Computed values

- ZrNbC2 (R-3m): r2SCAN meta-GGA phonon contribution to the basal-plane electrical resistivity at 300 K 24.36 μΩ-cm, ρc (phonon-limited, 300 K) 20.70 μΩ-cm, dimensionless electron–phonon coupling λel-ph 0.646, electron mean free path (EMFP) at 300 K 4.940 nm; vs observed: Zr0.5Nb0.5C (alloy, Fm-3m): resistivity = 68 μΩ cm (before irradiation)
- Al5 Ru1 Ti1 (P4/mmm): r2SCAN meta-GGA phonon contribution to the basal-plane electrical resistivity at 300 K 16.01 μΩ-cm, ρc (phonon-limited, 300 K) 14.55 μΩ-cm, dimensionless electron–phonon coupling λel-ph 0.304, electron mean free path (EMFP) at 300 K 9.018 nm
- HfTiGa2 (P4/mmm): r2SCAN meta-GGA phonon contribution to the basal-plane electrical resistivity at 300 K 13.53 μΩ-cm, ρc (phonon-limited, 300 K) 29.59 μΩ-cm, dimensionless electron–phonon coupling λel-ph 0.443, electron mean free path (EMFP) at 300 K 6.532 nm
- Ba1 Ge2 La1 Rh2 (P4mm): r2SCAN meta-GGA phonon contribution to the basal-plane electrical resistivity at 300 K 61.73 μΩ-cm, ρc (phonon-limited, 300 K) 152.3 μΩ-cm, dimensionless electron–phonon coupling λel-ph 0.348, electron mean free path (EMFP) at 300 K 4.697 nm
- Ru5 Ti1 (P-62m): DFT (PBEsol) phonon contribution to the basal-plane electrical resistivity at 300 K 57.16 μΩ-cm, ρc (phonon-limited, 300 K) 42.47 μΩ-cm, dimensionless electron–phonon coupling λel-ph 0.995, electron mean free path (EMFP) at 300 K 1.668 nm
- Pt2Cd (P-3m1), on the lattice of Pt2Ag: DFT (PBEsol) phonon contribution to the basal-plane electrical resistivity at 300 K 4.004 μΩ-cm, ρc (phonon-limited, 300 K) 10.09 μΩ-cm, dimensionless electron–phonon coupling λel-ph 0.197, electron mean free path (EMFP) at 300 K 18.09 nm
- Ge1 Ni2 Sr1 (P63/mmc): DFT (PBEsol) phonon contribution to the basal-plane electrical resistivity at 300 K 7.714 μΩ-cm, ρc (phonon-limited, 300 K) 100.8 μΩ-cm, dimensionless electron–phonon coupling λel-ph 0.294, electron mean free path (EMFP) at 300 K 9.662 nm
- Zr2Cu2Ag2InAl (P-4m2), on the lattice of Zr2Pd2Ag2InAl: DFT (PBEsol) phonon contribution to the basal-plane electrical resistivity at 300 K 27.31 μΩ-cm, ρc (phonon-limited, 300 K) 26.63 μΩ-cm, dimensionless electron–phonon coupling λel-ph 0.449, electron mean free path (EMFP) at 300 K 5.412 nm
- Ba1 Ge3 Zn1 (I4mm): r2SCAN meta-GGA phonon contribution to the basal-plane electrical resistivity at 300 K 13.87 μΩ-cm, ρc (phonon-limited, 300 K) 167.8 μΩ-cm, dimensionless electron–phonon coupling λel-ph 0.588, electron mean free path (EMFP) at 300 K 7.309 nm
- Cu3 Ir1 (P-6m2): r2SCAN meta-GGA phonon contribution to the basal-plane electrical resistivity at 300 K 8.306 μΩ-cm, ρc (phonon-limited, 300 K) 11.65 μΩ-cm, dimensionless electron–phonon coupling λel-ph 0.433, electron mean free path (EMFP) at 300 K 9.521 nm
- Ca1 Sc3 (P-6m2): DFT (PBEsol) (remark: doubtful) phonon contribution to the basal-plane electrical resistivity at 300 K 120.6 μΩ-cm, ρc (phonon-limited, 300 K) 175.4 μΩ-cm, dimensionless electron–phonon coupling λel-ph 0.439, electron mean free path (EMFP) at 300 K 1.800 nm